Calculated properties

Task: estimate the r2SCAN meta-GGA result for HfTi4Ru5 (#123).
Answer: ħω_p (intraband, unscreened) 4.42 eV, minimum Drude plasma frequency over polarization directions 4.24 eV, first (lowest) plasmon energy 10.76 eV, absorptance averaged over the solar spectrum in the opaque limit 44 %, visible light transmittance of a 10 nm film 11 % and spectral width of the indefinite-permittivity range 0.00 eV

Task: estimate the HSE06+D3(BJ) result for Sn2TeS6 (P-31m).
Answer: E_form -0.40 eV per atom

Q: What does r2SCAN meta-GGA give for La2NiIn8 (#123)?
A: The free-carrier plasma frequency is 4.37 eV, the Fermi-surface rms average of vF is 6.37 ×10⁵ m/s, the ρλ is 18.0 ×10⁻¹⁶ Ω m², the plasma frequency along the direction where it is lowest is 3.23 eV, the Drude plasma energy (maximum over directions) is 4.84 eV and the resistivity scaling figure of merit ρλ for the best axis is 15.0 ×10⁻¹⁶ Ω m².

Task: estimate the DFT (PBEsol) result for BaRhAl2 (#166).
Answer: electron-phonon resistivity at 300 K 32.2 micro-ohm cm

Task: estimate the r2SCAN meta-GGA result for CuHgGeF6 (#5).
Answer: ΔE_hull 45 meV per atom, cohesive energy of the solid 3.55 eV per atom, ρ 4.32 g/cm^3, E_form (SOC) -2.048 eV per atom and N(EF) including spin-orbit coupling 0.51 per eV per atom

Q: What does r2SCAN meta-GGA give for Cu2GaSeS2 (Cc)?
A: The shear modulus G is 28.7 GPa, the Young's modulus is 77.0 GPa, the Poisson's ratio is 0.34, the ρ is 4.91 g/cm^3, the bulk modulus B is 80.5 GPa and the universal anisotropy factor AU is 1.1.

Task: estimate the r2SCAN+rVV10 result for InGaS2 (R3m).
Answer: net spin moment 0.00 Bohr magnetons per atom

Task: estimate the r2SCAN meta-GGA result for Nb3VO8 (#47) (-2.4% uniaxial strain along [100]).
Answer: largest Nb–ligand distance in the first coordination shell 2.066 Å and mean lateral strain ε_lat 0.784 %

Task: estimate the r2SCAN meta-GGA result for Mn2Au8Al (#12).
Answer: abs(m_spin) on Mn (SOC) 4.25 μ_B

Task: estimate the r2SCAN meta-GGA result for MgScN (R-3m) (remark: the magnetic order is undecided).
Answer: net spin moment 0.00 Bohr magnetons per atom

Task: estimate the r2SCAN meta-GGA result for HfW2O8 (#15).
Answer: E_form -2.68 eV per atom

Task: estimate the r2SCAN and r2SCAN+rVV10 result for Cs2Sn2O3 (Pnma).
Answer: highest polar LO phonon frequency 648 cm⁻¹

Q: What does r2SCAN meta-GGA give for IrPdGe2 (#26)?
A: The intensity reflection coefficient at 450 nm is 50 %, the intensity reflection coefficient at 550 nm is 51 %, the intensity reflection coefficient at 633 nm is 50 % and the intensity reflection coefficient at 650 nm is 50 %.

Q: What does r2SCAN+U+rVV10 give for Ag3Fe2Br8 (#12)?
A: The shortest Fe–Br distance is 2.41 Å and the shortest Ag–Br distance is 2.70 Å.

Task: estimate the r2SCAN+rVV10 result for a PtTeSe/WS2 heterobilayer.
Answer: areal binding energy 16.00 meV/Å², interlayer distance 3.403 Å and interface dipole 0.055 eV

Q: What does r2SCAN meta-GGA give for Ca3LaP2N (#71) (remark: has imaginary modes)?
A: The largest imaginary phonon frequency is -116 cm⁻¹, the phonon cutoff frequency is 587 cm⁻¹ and the highest long-wavelength LO phonon frequency ωLO is 484 cm⁻¹.